Calculated properties

With DFT (PBEsol), we obtain for CsRb3K2As2 [P3m1] a mean density of states in a window of roughly ±0.2 eV centred on EF of 0.507 states/eV per atom, a GH of 6.26 GPa, an isotropic Young's modulus in the Voigt–Reuss–Hill (VRH) scheme of 16.14 GPa, an elastic stiffness c11 of 22.13 GPa, an elastic stiffness c12 of 10.65 GPa and an elastic stiffness c13 of 6.07 GPa.
With r2SCAN meta-GGA, we obtain for K2Al2SeS3 [Cm] a ΔHf of -1.32 eV per atom.
Calculations on VPt2Be [P4/mmm] with r2SCAN meta-GGA yield a ΔHf of -0.74 eV per atom.
With r2SCAN meta-GGA, we obtain for TlCeP2S6 [P21/c] a minimum phosphorus–sulfur bond distance d_min of 2.00 Å, a minimum cerium–sulfur bond distance d_min of 2.99 Å and a minimum thallium–sulfur bond distance d_min of 3.24 Å.
With r2SCAN+rVV10 with HSE06 band edges, we obtain for Pnma SrHfO3(001) on Pnma LaInO3(100) a valence band offset Ev(SrHfO3) − Ev(LaInO3) of -0.326 eV and a conduction band offset Ec(SrHfO3) − Ec(LaInO3) of 1.07 eV.
Calculations on the (110) surface of AgCd2GaS4 [Pmn21] (ending in Ag over S, from the bulk band edges) with HSE06 hybrid DFT yield a conduction band minimum below the vacuum level of 4.30 eV.
With r2SCAN+U, we obtain for AgMnF4 [I41md] a magnetization M of 0.67 μB per atom.
With r2SCAN+rVV10, we obtain for body-centered cubic Ba a magnetization M of 0.00 μB per atom.
With r2SCAN+U, we obtain for Bi2NiPtO6 [R3] a spontaneous polarization of 73.7 μC/cm², a switching energy barrier ΔE (upper limit) of 58.9 meV/atom, an upper bound to the double-well depth of the polar distortion of -5.7 meV/atom, an upper limit of the intrinsic coercive field of 33.0 MV/cm and an E_nonpolar − E_polar of -5.7 meV/atom.
With r2SCAN+U, we obtain for CoFeIn2O6 [P3m1] a B0 of 187 GPa.
When Ni (fcc, Fm-3m) is measured, the density is 8.91 g/cm³ (298 K). Calculations on Ni [P63/mmc] with r2SCAN meta-GGA yield a density ρ of 9.24 g cm⁻³.
Experimentally, NiFe2O4 (trevorite, Fd-3m) has a refractive index of 2.3 (at 589 nm). Calculations on inverse spinel NiFe2O4 [Imma] with r2SCAN+U yield a calculated Kane energy at the minimum direct band gap of 0.54 eV, a calculated absorption onset relative to the band gap of 0.71 eV, a Δn at 589 nm of 0.149 and a real part of the complex refractive index at 589 nm of 2.62.
With PET-OMAD-S (machine-learned potential), we obtain for TaN [Pm-3m] a maximum phonon frequency at Γ (simulation cell) of 726.4 cm^-1.
Calculations on RhS2Br12 [R-3m] with r2SCAN+rVV10 yield an average partial charge on rhodium by Bader partitioning of 0.79 e, an average partial charge on sulfur by Bader partitioning of 0.26 e and an average partial charge on bromine by Bader partitioning of -0.11 e.
Calculations on LaZnPN [R3m] with DFT (PBEsol) yield a B0 of 85 GPa.
With r2SCAN+rVV10, we obtain for AgTaO(SeO3)2 [Cmcm] an E_exfol of 37.2 meV Å⁻², a per-atom exfoliation energy of 95 meV/atom, a monolayer ionization energy of 5.10 eV and a monolayer electron affinity χ of 2.42 eV.
Calculations on ZrFe4Au [F-43m] with r2SCAN meta-GGA yield a lowest zone-center optical phonon frequency (negative if imaginary) of 116.3 cm^-1.
With r2SCAN meta-GGA, we obtain for Y2ScPd5Al2 [P4/mbm] a principal component of the electric field gradient at the aluminum site of -0.59 ×10²¹ V/m², an asymmetry parameter of the electric field gradient at Al of 0.41, an Al quadrupolar coupling constant CQ (absolute value) of 2.09 MHz and a position of the highest-frequency peak in the aluminum NQR spectrum of 0.606 MHz.
Calculations on Hf3Cu2Zn [P4/mmm] with DFT (PBEsol) (remark: without LO-TO splitting) yield a highest phonon wavenumber at q = 0 (without LO–TO splitting) of 171 cm^-1.
Calculations on K2UBr5 [Pnma] with r2SCAN+U yield a magnitude of ms(U) with SOC of 2.69 μ_B and a net spin magnetisation including spin-orbit coupling of 2.90 μB per formula unit.
Calculations on a film of NaYS2(0001) on KErTe2(0001) with r2SCAN+rVV10 yield an interfacial work of separation of 0.90 J/m2, a shortest distance across the interface of 3.00 Å and an interface dipole (ID) of 0.18 eV.
Calculations on CrAsTe [P213] with r2SCAN meta-GGA yield an rms vibrational amplitude of chromium along a single axis at T = 0 K of 0.042 Å, an rms vibrational amplitude of arsenic along a single axis at T = 0 K of 0.040 Å and an rms vibrational amplitude of tellurium along a single axis at T = 0 K of 0.035 Å.
With r2SCAN+rVV10, we obtain for K3Tl3AgBr8 [C2/m] a ΔHf of -1.18 eV per atom.
Calculations on Ba2GaTiS5 [Cmc21] with r2SCAN+rVV10 yield a width of the magnon spectrum of 52 meV.